With r²SCAN+rVV10, we obtain for a NaI(100)/GeAsSe(001) junction a work of separation (WoS) of 0.184 J/m², a closest atomic contact across the interface of 3.35 Å and an interface dipole Δ of 0.0249 eV.
Calculations on a Cd(0001)/BAs(111)A junction, fit 3 with r²SCAN+rVV10 yield a closest atomic contact across the interface of 2.30 Å and an interface dipole Δ of -1.24 eV.
Calculations on RuNaF6 in R-3 (+0.5% biaxial strain parallel to (0001)) with MS1 yield a total magnetic moment per atom of 0.4 Bohr magnetons per atom.
With DFT (r2SCAN), we obtain for MnCuRbS3 in P2_1/m a ρ × λ (worst axis) of 471 ×10⁻¹⁶ Ω m² and a charge-current spin polarization Pj of 81 %.
With DFT (PBEsol), we obtain for BiVY2O8 in I-4m2 a lowest zone-center optical phonon frequency (negative if imaginary) of 32.05 cm-1, a mean electronic dielectric constant ε∞ of 4.676 and a direction-averaged n(0) of 2.162.
With hybrid DFT (HSE06), we obtain for Al3Au5 in P4/mmm (remark: doubtful: it includes the strain energy of another functional's geometry) a formation energy from the elements of -0.3 eV per atom.
With DFT (r2SCAN), we obtain for SrPdF5 in C2/c a frequency of the highest phonon mode of 648 cm-1, a highest long-wavelength LO phonon frequency ωLO of 648 cm-1, an average phonon frequency of 244 cm-1, a ΘD from the first moment of the phonon DOS of 468 K, a maximum phonon gap of 25 cm-1 and an E_ZPE of 45.4 meV/atom.
With DFT (r2SCAN), we obtain for AlCaAs in Pnma a mean Bader atomic volume of calcium of 14.6 Å3, a mean Bader atomic volume of aluminum of 17.9 Å3 and a mean Bader atomic volume of arsenic of 38.7 Å3.
Calculations on PdTi2N in P6_3/mmc with DFT (r2SCAN) yield a wavelength of the dip in reflectivity of 510 nm and a reflectivity at the dip of 45 %.
Calculations on AlGaBaSe4 in P4/nbm with optPBE-vdW yield a lowest zone-center optical phonon frequency (negative if imaginary) of 30.34 cm-1.
Calculations on NiPd4Au in Pmmm with DFT (r2SCAN) yield a n(Ni 3d) per atom summed over filled states of 8.6, a nickel 3d band centre (filled states only, Fermi level at zero) of -2.29 eV, a n(Pd 4d) per atom summed over filled states of 9.4, a palladium 4d band centre (filled states only, Fermi level at zero) of -2.48 eV, a n(Au 5d) per atom summed over filled states of 9.7 and a gold 5d band centre (filled states only, Fermi level at zero) of -4.12 eV.
With r²SCAN with HSE06's shift, we obtain for Ge18Sb19Te18Se45 glass (remark: a learned potential made the glass) an optical constant n at 1550 nm of 3.153.
With DFT (r2SCAN), we obtain for Au2CoSc8 in C2/m an average net Bader charge per Sc atom of 1.28 e, an average net Bader charge per Co atom of -3.65 e and an average net Bader charge per Au atom of -3.31 e.
Calculations on CrPd3Au12 in P4/mmm with DFT (r2SCAN) yield a density of states at the Fermi level of 0.36 per eV per atom.
Calculations on Na3H2At in I4/mmm with r²SCAN shifted to the HSE06 gap yield a threshold energy for direct absorption of 1 per micrometer of 4.47 eV, a theoretical blueshift of the absorption onset from the bandgap of 0.29 eV, a threshold energy for direct absorption of 10 per micrometer of 4.57 eV, an absorption coefficient at 589 nm from direct transitions of 0.00 per μm and a theoretical maximum power conversion efficiency of a 0.5 μm thick solar cell from direct absorption of 0.0 %.
With DFT (r2SCAN), we obtain for Rh3Ni3Fe2 in Pmmm an average net Bader charge per Fe atom of 0.66 e, an average net Bader charge per Ni atom of -0.01 e and an average net Bader charge per Rh atom of -0.44 e.
Calculations on Ag2CaGe in P4/nmm with DFT (r2SCAN) yield an atomic volume of 23 A^3/atom.
With r²SCAN+U, we obtain for VCa2NaF8 in Cmmm a TCW of 0.093 K.
With r²SCAN with HSE06 band edges, we obtain for La at the Ba position in double perovskite InBa2SbO6 (remark: further charges may be stable) a transition level ε(+/0) measured from the VBM of 2.61 eV and a transition level ε(+/0) measured down from the CBM of 0.01 eV.
With DFT (r2SCAN), we obtain for Sc8GeAs3Te4 in R-3m a D(EF) with spin-orbit interaction of 0.42 per eV per atom.
Calculations on SnPd4As in Pnma with DFT (r2SCAN) yield a n(As 4s) per atom summed over filled states of 1.7, an arsenic 4s band centre (filled states only, Fermi level at zero) of -12.02 eV, a n(As 4p) per atom summed over filled states of 3.4 and an arsenic 4p band centre (filled states only, Fermi level at zero) of -4.98 eV.
With DFT (r2SCAN), we obtain for GaAg3Ba in Fmm2 an elastic tensor component C11 of 59.7 GPa, an elastic tensor component C12 of 58.0 GPa, an elastic tensor component C13 of 46.2 GPa, an elastic tensor component C22 of 59.0 GPa, an elastic tensor component C23 of 47.4 GPa and an elastic tensor component C33 of 77.2 GPa.
Calculations on TiSi on N-terminated diamond(110) with r²SCAN with HSE06 band edges (remark: this method failed its lab check) yield an electron barrier height of 2.52 eV and a hole barrier height of 2.78 eV.
Calculations on a neutral vacant O site in sillenite Bi12GeO20 (24f site at (0.01, 0.37, 0.25), O-rich conditions) with DFT (r2SCAN) yield an E_f of 3.3 eV.
Calculations on SnBaS3 in Pnma with r²SCAN + SOC (remark: The undoped crystal's own electrons and holes change the coefficient by 10 μV/K or more up to 10¹⁸ per cm³ at 900 K, and the second set's often at heavier doping and lower temperature too. Those values hang on the gap, and on giving electrons and holes the same relaxation time. r2SCAN usually makes a gap too narrow) yield a Seebeck coefficient S of the undoped material at 600 K of -253 μV K⁻¹ and a Seebeck coefficient S of the undoped material at 900 K of -189 μV K⁻¹.
Calculations on SrCa2US6 in R3 with r²SCAN+rVV10 yield a formation energy from the elements of -1.9 eV per atom.
Calculations on Pt5Fe(10-10) surface in P-62m (4.1-Å-thick slab) with HSE03 yield a DOS within ~0.2 eV of EF of 0.560 states/eV per atom and a maximum site-projected spin moment of 3.710 μ_B.
Calculations on Ce at the Hf position in Hf33.33O66.67 glass (at.%) (average over sites) with hybrid DFT (HSE06) (remark: this method missed its lab check; a learned potential made the glass) yield a vertical defect level above Ev, charge state 0 to -1 of 4.38 eV, an E_CBM − ε_vert(0→-1) of 1.23 eV, a vertical defect level above Ev, charge state -1 to 0 of 2.12 eV and an E_CBM − ε_vert(-1→0) of 3.49 eV.
With hybrid DFT (HSE06), we obtain for FeK3F6 in Fm-3m a highest Fe on-site moment magnitude within atom-centered spheres of 4.12 μ_B.
With r²SCAN with HSE06 band edges, we obtain for a largely disordered Zr3Cr/a-ZrO2 gate stack, with 4.5 O/nm² at the interface (remark: a learned potential made the glass; doubtful) a hole barrier height of 4.298 eV.
With r²SCAN+rVV10, we obtain for the NiAl(110)/delafossite-structured PtCoO2(01−12) interface (remark: this method failed its lab check) an interfacial cleavage energy of 2.45 J/m², an adhesion energy Wad (capped at twice the metal's surface energy) of 2.45 J/m² and an equilibrium wetting angle θeq of 77 °.
With hybrid DFT (HSE06), we obtain for a sheet of Sn2S3Se an E_vac − E_CBM of 5.0 eV.